PBEsol+SOC gives In3Te4 in R-3m a superconducting energy gap of 0.027 meV, a London penetration length of 73 nm, a superconducting coherence length of 4100 nm, a γ (with electron-phonon mass enhancement) of 5.0 mJ/(K² mol of formula units), a DOS at EF summed over both spin channels of 0.21 per eV per atom and an unscreened plasma frequency of 3.2 eV.
r2SCAN+rVV10 predicts that Bi2Na2KRb3 in P3m1 has a mean vibrational wavenumber of the Rb sublattice of 64 1/cm, a mean vibrational wavenumber of the K sublattice of 89 1/cm, a mean vibrational wavenumber of the Na sublattice of 125 1/cm and a mean vibrational wavenumber of the Bi sublattice of 53 1/cm.
r²SCAN predicts that the (10-10) surface plane of Ga2Co3La in P6/mmm (outermost layer half a layer of Co, subsurface LaCoGa2) has a work function φ of 3.8 eV.
r²SCAN predicts that PtNi14V in P4/mmm has an E_f of 0.0 eV/atom.
GGA-PBEsol gives KRbC2O2 in Cmcm a me* of 0.64 m_0.
r²SCAN predicts that Mg2LaGeSi in I4mm has a bulk resistivity times mean free path along the axis where the product is largest of 27.9 ×10⁻¹⁶ Ω m².
r2SCAN+rVV10 shifted to the HSE06 gap predicts that C14H18N2O5Zn in C2/c has a photon energy at which the direct absorption coefficient reaches 1 μm⁻¹ of 4.56 eV, a calculated offset of the absorption onset above the band gap of 1.07 eV, a photon energy at which the direct absorption coefficient reaches 10 μm⁻¹ of 4.94 eV, an α_direct at λ = 589 nm of 0.00 per μm and a η_max of an ideal 0.5 μm thick solar cell (direct transitions only) of 0.0 %.
r2SCAN+U gives BiFeO5As in P-1 a stiffness matrix element C24 of 9.7 GPa, a stiffness matrix element C25 of 5.6 GPa, a stiffness matrix element C26 of -27.9 GPa, a stiffness matrix element C34 of 1.3 GPa, a stiffness matrix element C35 of 16.0 GPa and a stiffness matrix element C36 of 12.6 GPa.
r²SCAN predicts that MgLaBaSbO6 in F-43m has a formation energy relative to the convex hull of 50 meV/atom, an energy of cohesion of 5.53 eV/atom, a mass density of 6.63 g/cm^3 and an E_form (SOC) of -2.794 eV/atom.
r²SCAN gives the (110) surface plane of RuBiO4 in C2/c (outermost layer O, subsurface Ru) a work function φ of 5.5 eV.
r²SCAN predicts that Mn6Ge2N in P-4m2 has a mass density of 6.58 g/cm^3.
r²SCAN gives melilite-type MgBa2Ge2O7 (at 300 kelvin) a frequency ω at which the normalized cumulative κL of 100 nm grains reaches 50% of 53 1/cm and a frequency ω at which the normalized cumulative κL of 100 nm grains reaches 90% of 311 1/cm.
r2SCAN shifted to the HSE06 gap gives Ca3Ge2P4 in P2_1/c a refractive index for 589 nm light polarised at an angle of 5° to the a-axis of 3.61, a refractive index at 589 nm for light polarized along b of 3.63 and a n (λ = 589 nm, E nearly ⊥ ab) of 3.87.
PET-OMat-S (machine-learned potential) gives CuNbTi in P4/nmm a bulk elastic modulus of 135 GPa.
r2SCAN+D3(BJ) predicts that InSbS3 in C2/m (ε_biax = +1% in the (100) plane) has a calculated band-gap energy of 1.3 eV.
r²SCAN gives Nb7B6C3 in Cmmm (remark: metallic, and in good metals electrons carry most of the heat) a Pugh's ratio B/G of 1.38, a longitudinal speed of sound of 8.86 km s⁻¹, a S-wave velocity VS of 5.38 km s⁻¹, a Debye velocity of 5.94 km s⁻¹, a θD of 807 K and an amorphous limit of the lattice thermal conductivity of 2.3 W/m-K.